Computed values

Task: estimate the r2SCAN with HSE06 band edges result for a N(O) center in scheelite-type strontium chromate (in the growth that favours it most) (remark: further charges may be stable).
Answer: formation energy (charge +3, Fermi level at VBM) -1.14 eV, formation energy (charge +2, Fermi level at VBM) 0.55 eV, formation energy (charge +1, Fermi level at VBM) 1.88 eV, formation energy (charge 0, Fermi level at VBM) 4.00 eV and formation energy (charge -1, Fermi level at VBM) 6.18 eV

Task: estimate the r2SCAN with HSE06 band edges result for an O(i) center in Ba4Nb2TeO12 (space group R3m) (in the growth that favours it most) (remark: further charges may be stable).
Answer: formation energy (charge -2, Fermi level at VBM) 7.56 eV

Task: estimate the r2SCAN with HSE06 band edges result for an O(Se) center in wurtzite zinc selenide (space group P63mc) (in the growth that favours it most).
Answer: formation energy (charge 0, Fermi level at VBM) 1.02 eV and formation energy (charge -1, Fermi level at VBM) 3.79 eV

Q: What does r2SCAN with HSE06 band edges give for a Sb(As) center in zinc-blende gallium arsenide (in the growth that favours it most)?
A: The formation energy (charge 0, Fermi level at VBM) is 0.25 eV.

Q: What does r2SCAN+rVV10 with HSE06 band edges give for an O(i) center in ilmenite-type TiSnO3 (space group R-3) (in the growth that favours it most) (remark: further charges may be stable)?
A: The formation energy (charge 0, Fermi level at VBM) is 1.88 eV, the formation energy (charge -1, Fermi level at VBM) is 3.00 eV and the formation energy (charge -2, Fermi level at VBM) is 3.62 eV.

Task: estimate the r2SCAN with HSE06 band edges result for a Se(Hg) center in defect chalcopyrite HgAl2Se4 (in the growth that favours it most).
Answer: formation energy (charge +2, Fermi level at VBM) 0.01 eV, formation energy (charge +1, Fermi level at VBM) 0.32 eV, formation energy (charge 0, Fermi level at VBM) 1.16 eV, formation energy (charge -1, Fermi level at VBM) 3.17 eV and formation energy (charge -2, Fermi level at VBM) 4.89 eV

Task: estimate the r2SCAN with HSE06 band edges result for a V(Cd) center in Na4CdU3N8 (space group R-3m) (in equilibrium with the phases into which the crystal would decompose) (remark: further charges may be stable).
Answer: formation energy (charge +3, Fermi level at VBM) 1.47 eV, formation energy (charge +2, Fermi level at VBM) 2.01 eV, formation energy (charge +1, Fermi level at VBM) 2.59 eV, formation energy (charge 0, Fermi level at VBM) 3.45 eV and formation energy (charge -2, Fermi level at VBM) 4.29 eV

Q: What does r2SCAN with HSE06 band edges give for a Sb(Na) center in α-sodium antimony disulfide (in the growth that favours it most) (remark: further charges may be stable)?
A: The formation energy (charge +2, Fermi level at VBM) is -0.63 eV, the formation energy (charge +1, Fermi level at VBM) is 0.85 eV and the formation energy (charge 0, Fermi level at VBM) is 2.40 eV.